r2SCAN gives RbLi₂AsS₄ (I4̄2m) a unit cell volume (Z = 2) of 377.1 Å³.
r2SCAN gives Mg₂CrO₄ (Pbcm) a unit cell volume of 281.7 Å³ and a number of atoms in the cell of 28.
r2SCAN predicts that Co₂NiSi₆ (I4/mmm) has a unit cell volume of 226.8 Å³, a number of formula units Z of 2 and a volume per atom of 12.60 Å³.
r2SCAN predicts that Cm(OH)₃ (P6₃/m) has a unit cell volume (14 atoms) of 132.0 Å³ and a volume per atom of 9.430 Å³.
PBEsol predicts that hcp Cu (P63/mmc) has a unit cell volume of 22.72 Å³ and a number of atoms in the cell of 2.
r²SCAN+rVV10 predicts that HgMo₂Te₄ (P3̄m1) has a unit cell volume of 187.1 Å³ and a number of atoms in the cell of 7.
r2SCAN gives Ba₂Pd₆CuP (R3̄m) a unit cell volume (hexagonal axes, Z = 3) of 617.8 Å³.
r2SCAN gives CeNi₂Sn₂ (I4/mmm) a unit cell volume (Z = 2) of 204.3 Å³.